{"compound": "tetragonal perovskite strontium stannate(110) surface", "system": "Sr2O2 termination above O, from the bulk band edges", "method": "r2SCAN", "surface electron affinity (EA) [eV]": 2.15}
{"compound": "HfSnO4(010) surface", "space_group": "Cmmm", "system": "O termination above HfSnO2, from the bulk band edges", "method": "HSE06", "surface electron affinity (EA) [eV]": 5.02}
{"compound": "manganese gallium selenide(101) surface", "space_group": "P-42m", "system": "half a layer of GaSe2 termination above Se, from the bulk band edges", "method": "r2SCAN+rVV10", "surface electron affinity (EA) [eV]": 4.47}